[DFT-LDA] MgGeAsP (space group I2₁2₁2₁, orthorhombic): unit-cell volume = 362.0 Å³, number of atoms in the cell = 16
[GGA-PBEsol] Heusler MoCo₂Si: unit-cell volume (Z = 4) = 189.8 Å³
[HSE] ZrOSe (space group P4/nmm): unit-cell volume = 88.62 Å³, number of atoms in the cell = 6
[GGA-PBEsol] Cs₂ZnSnTeSe₃ (space group Cm, monoclinic): unit-cell volume (Z = 2) = 521.7 Å³
[GGA-PBEsol] PtFe₁₅ (space group Pm3̄m, cubic): unit-cell volume = 183.7 Å³, number of formula units Z = 1
[r²SCAN] AlN (space group P4₂/mnm, tetragonal): unit-cell volume = 86.43 Å³, number of atoms in the cell = 8, volume per atom = 10.80 Å³
[r²SCAN] Ni₃AuIn₄ (space group Im3̄m, cubic): unit-cell volume = 262.4 Å³, number of formula units Z = 2
[PET-OMAD-S (machine-learned potential)] SbGaAs2 (space group Pm): unit-cell volume = 426.2 Å³, number of atoms in the cell = 16, volume per atom = 26.64 Å³
[r²SCAN] Cr₂Ni₅Rh₅ (space group C2/m, monoclinic): unit-cell volume = 298.1 Å³, number of formula units Z = 2
[PBE+D3(BJ)] SiV₂MoO₁₀ (space group P4̄, tetragonal): unit-cell volume = 175.4 Å³, number of formula units Z = 1
[HSE] In2Ga3P5 (space group I-4m2): unit-cell volume = 448.6 Å³, number of atoms in the cell = 20, volume per atom = 22.43 Å³
[GGA-PBEsol] PbCdTe2 (space group P3m1): unit-cell volume (Z = 1) = 157.9 Å³